DFT results

r2SCAN+rVV10 predicts that Ag2 Bi2 O3 [C2] has a unit-cell volume (154 atoms) of 2684 Å³ and a volume per atom of 17.43 Å³. r2SCAN+U predicts that C2 Cu1 Mn1 O6 [P-1] has a unit-cell volume of 196.2 Å³ and a number of atoms in the cell of 20. PBEsol gives BaAuSbSe3 [P21/m] a unit-cell volume (Z = 2) of 318.0 Å³. r2SCAN+U gives Nb1 O8 V3 [Amm2] a unit-cell volume of 252.0 Å³ and a number of formula units Z of 2.